First-principles data

With DFT-r2SCAN, we obtain for EuCdPb (P63mc) a first-neighbor distance r(Cd–Pb) of 2.99 Å and a first-neighbor distance r(Eu–Cd) of 3.31 Å.

Calculations on strontium at an interstitial site (Sr_i) in BaSi4O9 (P321, #150) with the study of a defect (r2SCAN, against HSE06's band edges, with one trapped carrier's self-interaction removed) yield a formation energy of the defect with the Fermi level at mid-gap, under growth conditions that favour it of 2.26 eV and an interstitial formation energy at mid-gap (elemental reference) of -0.50 eV.

Calculations on Y2MnNi3As4 (P-4m2, #115) with DFT-r2SCAN yield an As 4s-band center vs. EF (occupied states) of -12.13 eV, a per-atom electron population of the occupied As(4p) states of 3.8 and an As 4p-band center vs. EF (occupied states) of -4.55 eV.

With DFT-r2SCAN, we obtain for ordered Sn0.4Si0.1Ge0.5 (R3m, #160) (P = 2 GPa) a wavenumber of the lowest-lying optical phonon at the Brillouin zone centre (negative if imaginary) of 30.13 1/cm.

Calculations on NbSeS (P-6m2, #187) with r2SCAN+rVV10 yield a worst-axis resistivity scaling figure of merit ρ0 × λ of 66.7 ×10⁻¹⁶ Ω m² and a spin polarization P of the electric current of 35 %.

With DFT-HSE06, we obtain for a neutral antimony vacancy (V_Sb) in InB4PSb4 (I-4, #82) (30-atom cell, chemical potentials of the pure elements) (remark: doubtful: it includes the strain energy of another functional's geometry) an energy of formation of 2.26 eV.

Calculations on FePd4 (I4/m, #87) with DFT-r2SCAN yield a highest magnetic moment on any atom of 3.56 μ_B, a saturation magnetisation μ_0M_s of 0.74 T, an absolute value of the spin polarization at EF of 75 % and a ferromagnetic stabilization energy relative to the lowest competing magnetic order of 15 meV per magnetic atom.

Calculations on Sn2Cu5S7 (C2) (-1.2% biaxial strain in the (100) plane) with CHGNet 0.3.0 (machine-learned potential) yield a strain energy per atom of 0.676 meV/atom and an average in-plane stress (tensile positive) of -0.408 GPa.

Calculations on Sr3Pd2Cu2Ge4 (Immm, #71) with DFT-r2SCAN yield a real part of the dielectric constant at a wavelength of 633 nm of -5.5 and an ε2 at 633 nm of 9.5.

With r2SCAN with HSE06 band edges, we obtain for Au on Ti's site in rutile TiO2 (P42/mnm) (remark: further charges may be stable) an emission bandwidth at room temperature for electron capture by a center of charge +1 of 0.61 eV.

Calculations on La2GaAs (Cmcm, #63) with r2SCAN+rVV10 yield an elastic stiffness constant C44 of 23.5 GPa, an elastic stiffness constant C55 of 62.3 GPa and an elastic stiffness constant C66 of 26.0 GPa.

Calculations on VFeNiGa (I-4m2, #119) with DFT-r2SCAN yield a heat of formation of -0.24 eV per atom.

Calculations on CoNiB (Pnma, #62) with DFT-r2SCAN yield a highest magnetic moment on any atom of 1.44 μ_B, a saturation magnetisation μ_0M_s of 0.72 T, an absolute value of the spin polarization at EF of 67 % and a ferromagnetic stabilization energy relative to the lowest competing magnetic order of 80 meV per magnetic atom.

With DFT-r2SCAN, we obtain for the (11-21) facet of YRu3Si2 (P6/mmm, #191) (terminated by YRu2Si2 over Ru) a work function of 4.46 eV.

With DFT-r2SCAN, we obtain for NaAl(CO3)(OH)2 (Imma, #74) (at a temperature of 300 K) a median group velocity of heat-carrying phonons along the direction of lowest thermal conductivity of 2.6 km/s and a τ_median of heat carriers along the axis of smallest κ of 5.5 ps.

With r2SCAN with HSE06 band edges, we obtain for Ni2Ge in contact with AlSb(001) (remark: this method failed a lab check: a barrier's change between two contacts on one III–V crystal; this method failed a lab check: a barrier's change between two nitrides or other such compounds on Si or Ge) an electron barrier height of 0.93 eV and a hole barrier height of 0.65 eV.

Calculations on a niobium self-interstitial (Nb_i) in corundum-type Mg4Nb2O9 with DFT-HSE06 yield a (1+/0) defect level above the top of the valence band of 4.35 eV, a donor ionization energy (1+/0) of 0.92 eV, an acceptor ionization energy (0/1-) of 4.56 eV and a (0/1-) defect level below the bottom of the conduction band of 0.71 eV.

With DFT-r2SCAN, we obtain for HfNiIrGa (I-4m2, #119) a L* (CIELAB colour) of 81, a CIELAB a* of -4, a b* value of 8 and a CIELAB chroma C* of 8.

With DFT-r2SCAN, we obtain for TaCrP (Pnma) a Fermi-level DOS projected onto Ta 5d orbitals (per eV per Ta atom) of 0.40, a Fermi-level DOS projected onto Cr 3d orbitals (per eV per Cr atom) of 0.61 and a Fermi-level DOS projected onto P 3p orbitals (per eV per P atom) of 0.045.

With DFT-r2SCAN, we obtain for K2TlBO3 (Pmmn) an energy separation ΔE to the next valence band of 0.00 eV.

With r2SCAN+U, we obtain for AlCrF6 (P-31c, #163) a Néel transition temperature of 1.2 K, a T_ord (mean field) of 1.6 K, an asymptotic Curie temperature of 0.58 K, a spin wave (SW) bandwidth WSW of 0.37 meV and a maximum magnon propagation speed of 0.068 km/s.

With BEEF-vdW, we obtain for a 2D form of HgIrCl6 (C2, #5) (1L nanosheet) (remark: doubtful: it includes the strain energy of another functional's geometry) a heat of formation of -0.52 eV per atom.

Calculations on Ag2SiTe2Se (Cmc21) with r2SCAN+rVV10 (remark: has imaginary modes) yield a minimum phonon frequency (negative if imaginary) of -8 1/cm, a maximum phonon frequency of 400 1/cm and a highest long-wavelength LO phonon frequency ωLO of 392 1/cm.

With DFT-r2SCAN, we obtain for ScTi2N3 (C2/m, #12) a total magnetic moment per atom of 0.00 μ_B/atom.

With DFT-r2SCAN, we obtain for Pd8TeSe2 (C2/m) an ε″ (interband, 0.5 eV) of 75, an ε″ (interband, 0.75 eV) of 53, an ε″ (interband, 1 eV) of 36, an ε″ (interband, 1.25 eV) of 28, an ε″ (interband, 1.5 eV) of 20 and an ε″ (interband, 2 eV) of 16.

Calculations on Sr3ZnTc2O9 (P-3m1) with DFT-r2SCAN yield a main component Vzz of the EFG tensor at Zn of -0.90 ×10²¹ V/m², an asymmetry parameter η of the Zn EFG tensor of 0.11, a magnitude of CQ(Zn) of 2.66 MHz, a highest nuclear quadrupole resonance frequency of zinc of 0.797 MHz, a main component Vzz of the EFG tensor at Tc of 4.47 ×10²¹ V/m² and an asymmetry parameter η of the Tc EFG tensor of 0.08.

With DFT-r2SCAN, we obtain for MgY3C (Pm-3m, #221) (+3% strain applied along the [110] axis) an atomic volume of 25.3 Å3/atom.

Calculations on Er2B2O5Cl2 (Pbam, #55) with DFT-r2SCAN (remark: 4f levels left out) yield a theoretical band gap of 5.70 eV.

With r2SCAN+rVV10, we obtain for amorphous Te73Ge17As10 (remark: a learned potential made the glass; its conductivities tend to be high) a Cahill minimum lattice thermal conductivity at room temperature of 0.23 W m-1 K-1, a Cahill–Pohl κ_min(T → ∞) of 0.23 W m-1 K-1, a compressional wave velocity of 2.17 km/s and a vT of 1.15 km/s.

Calculations on Ag2CdSiTe2Se2 (P1, #1) with r2SCAN+rVV10 yield a hydrogenic donor ionization energy ED of 19.9 meV, a donor Bohr radius of 34.7 Å and a static dielectric constant for point-charge screening of 10.5.

With r2SCAN+rVV10, we obtain for Cs2NaInI6 (Fm-3m, #225) a normalized first moment of the occupied I 5p projected density of states about the VBM of -1.23 eV.

With DFT-HSE06, we obtain for S in place of As at the interface of Au(001) on GaAs(001) (1.56×10¹⁴ per cm²) (remark: a lone dopant may differ; an idealized interface; the same calculation in r2SCAN failed its lab check on Si and Ge) a ΔE (substituting for As in bulk GaAs, relative to the main interface site) of 0.97 eV, an E(As site, 4th atomic layer of GaAs) − E(main interface site) of 0.29 eV and an energy for As-site substitution in the second GaAs atomic layer with respect to the main interfacial site of 0.00 eV.